DFT-r2SCAN predicts that Na2Mg2FeH8 (Pbam) has a static permittivity of 10.
In the lab, unstrained CeO2 (cubic, Fm-3m) shows a static permittivity of 26. DFT-PBEsol gives ceria (CeO2) (#225) (+1.5% [001]/[110] shear strain) a static permittivity of 28.
r2SCAN+U and HSE06 predicts that Sr2NbVO6 (#87) has a static permittivity of 29.
DFT-r2SCAN gives Mg4Si3GeN8 (P1) (+2.4% uniaxial strain along [010], other dimensions held) a static permittivity of 9.
r2SCAN+D3(BJ) gives Cs2CaH2F2 (#139) a static permittivity of 7.
DFT-PBEsol predicts that IrAsTe (#29) (remark: doubtful) has a static permittivity of 25.
r2SCAN+U, with HSE06's ε∞ predicts that ScMo(BO3)2 (#148) has a static permittivity of 10.
DFT-r2SCAN predicts that Cd2P3I (#15) has a static permittivity of 17.
PBEsol+U gives La2Cu2O5 (Pbam) a static permittivity of 28.